At the r2SCAN+rVV10 with HSE06 band edges level, N on Se's site in RbBSe3 [P21/c] (site 4e at 0.04 0.69 0.86) shows an acceptor level (-/0) above Ev of 0.82 eV and an acceptor level (-/0) below Ec of 1.68 eV. At the HISS level, the point defect Ba_Cs in hexagonal CsCaAt3 [No. 194] (1 out of 6) shows a computed maximum bandgap in the neighbourhood of the Fermi energy of 3.376 eV and a largest single-site spin moment (m_max) of 0.174 Bohr magnetons. At the r2SCAN+rVV10 level, cubic Ba4TiAs4 [No. 218] shows a n(As 4p) per atom summed over filled states of 4.6 and a normalized first moment of the occupied As 4p projected density of states about the VBM of -1.17 eV. At the r2SCAN+rVV10 level, hexagonal Sn2TaNbTe4 [No. 187] shows a formation enthalpy of -0.28 eV/atom. At the GFN1-xTB (tight binding) level, an ultrathin sheet of NbS2 (uniaxial ΔL/L0 = +2% along the in-plane direction orthogonal to a shortest lattice vector) shows a softest optical mode frequency at q = 0 (negative if unstable) of 105.7 cm-1. At the HSE06+SOC level, tetragonal Rb2HgSnTe4 [No. 121] shows an intrinsic σ/τ along the a axis at 600 K of 0.00023 ×10¹⁸ per Ω m s, an intrinsic σ/τ along the a axis at 900 K of 0.011 ×10¹⁸ per Ω m s, a ratio of c-axis electrical conductivity to relaxation time at 600 K without doping of 0.00027 ×10¹⁸ per Ω m s and a ratio of c-axis electrical conductivity to relaxation time at 900 K without doping of 0.013 ×10¹⁸ per Ω m s. According to HSE06+SOC, holes in LaSnF7 [P21/c] (remark: The holes are so heavy that they may hop rather than move in bands, which the calculation assumes) has a Seebeck coefficient (1e+18 cm⁻³ doping, 900 K) of 850 μV K⁻¹, a Seebeck coefficient (1e+19 cm⁻³ doping, 900 K) of 651 μV K⁻¹, a Seebeck coefficient (1e+20 cm⁻³ doping, 900 K) of 453 μV K⁻¹ and a Seebeck coefficient (1e+21 cm⁻³ doping, 900 K) of 258 μV K⁻¹. According to r2SCAN meta-GGA, orthorhombic Y2Ga2Sn [No. 65] has a computed fundamental gap including spin–orbit effects of 0.00 eV.